DFT results

MnIr3Al2 (space group No. 164)
functional: DFT (PBEsol)
volume of the unit cell: 80.52 Å³
number of formula units Z: 1
volume per atom: 13.42 Å³

Mn3Pd7 (space group No. 12)
functional: r2SCAN meta-GGA
unit cell volume: 297.2 Å³
number of formula units Z: 2

In2TaAsO8 (space group Cmmm)
functional: HISS
unit cell volume (Z = 2): 272.8 Å³

Ba2CrRuO6 (space group No. 186)
functional: r²SCAN+U
cell volume: 267.6 Å³
number of formula units Z: 2

Nb3Ta2W3 (space group No. 71)
functional: DFT (PBEsol)
volume of the conventional unit cell (Z = 2): 268.1 Å³

CeRh (space group No. 221)
functional: DFT (PBE)
unit-cell volume: 42.46 Å³
number of formula units Z: 1

ZnScGaS3Te (space group No. 1)
functional: MACE-MPA-0+D3(BJ) (machine-learned potential)
unit cell volume (Z = 1): 171.9 Å³

gamma-tungsten(VI) oxide
functional: DFT (PBE)
conventional cell volume (32 atoms): 459.4 Å³

KAg3In2 (space group No. 63)
functional: r2SCAN meta-GGA
unit cell volume (Z = 4): 615.8 Å³

Li6ZnO4 (space group No. 137)
functional: r2SCAN meta-GGA
cell volume V: 194.5 Å³
number of atoms in the cell: 22

Zn3Bi2 (space group No. 224)
functional: DFT (PBE)
unit-cell volume: 285.4 Å³
number of atoms in the cell: 10

Ba2SiTeSe3 (space group No. 11)
functional: PET-MAD-S 1.6 (machine-learned potential)
unit cell volume: 453.6 Å³
number of atoms in the cell: 14

SiO2 (space group Pnma)
functional: MS-B86bl
unit cell volume (Z = 4): 103.7 Å³

Be4IrAl (space group No. 216)
functional: AM05
volume of the conventional unit cell (Z = 4): 224.4 Å³

YPt5P (space group No. 123)
functional: r2SCAN meta-GGA
unit-cell volume: 114.5 Å³
number of atoms in the cell: 7

BaNbNO2 (space group No. 99)
functional: PET-OMAD-S (machine-learned potential)
unit cell volume (Z = 1): 70.78 Å³

Sr2IBrF2 (space group No. 99)
functional: r²SCAN+rVV10
unit cell volume (Z = 1): 143.0 Å³

MnCrTeSeI (space group No. 62)
functional: r²SCAN+rVV10
unit cell volume: 520.6 Å³
number of formula units Z: 4

ordered Ba0.5Ca0.5S (space group No. 194)
functional: r2SCAN meta-GGA
conventional cell volume: 226.3 Å³
number of atoms in the cell: 8

Al2SiO5 (space group No. 63)
functional: MACE-MPA-0 (machine-learned potential)
cell volume V: 303.5 Å³
number of atoms in the cell: 32

ordered Hf0.75Zr0.25O2 (space group No. 6)
functional: r2SCAN meta-GGA
unit-cell volume: 119.5 Å³
number of atoms in the cell: 12
volume per atom: 9.959 Å³

NbWMo2 (space group No. 216)
functional: mBEEF
unit-cell volume: 253.4 Å³
number of atoms in the cell: 16

Ga2Sn2O3 (space group P1)
functional: r²SCAN+rVV10
conventional cell volume (77 atoms): 1173 Å³

ScAgTe2 (space group No. 160)
functional: HSE06+D3
unit-cell volume (hexagonal axes, 12 atoms): 344.4 Å³

SrAlGeH (space group No. 156)
functional: r²SCANh
volume of the unit cell: 234.6 Å³
number of formula units Z: 3

TiW3 (space group No. 65)
functional: PET-OMat-S (machine-learned potential)
cell volume V: 129.6 Å³
number of formula units Z: 2

Ag3GeS4 (space group No. 31)
functional: r2SCAN meta-GGA
unit cell volume: 356.3 Å³
number of formula units Z: 2
volume per atom: 22.27 Å³

RbKO (space group No. 216)
functional: r2SCAN meta-GGA
volume of the unit cell: 284.2 Å³
number of formula units Z: 4

ordered Sn0.25Si0.75 (space group No. 160)
functional: DFT (PBE)
unit cell volume (hexagonal axes, 12 atoms): 287.7 Å³

ZrMo2C2 (space group No. 71)
functional: HSE06 hybrid DFT
unit cell volume: 132.0 Å³
number of atoms in the cell: 10
volume per atom: 13.20 Å³

Y3Co8Sn4 (space group No. 186)
functional: r2SCAN meta-GGA
cell volume (30 atoms): 512.7 Å³

PrLuSe3 (space group No. 63)
functional: r²SCAN+rVV10
conventional cell volume (20 atoms): 519.8 Å³
volume per atom: 25.99 Å³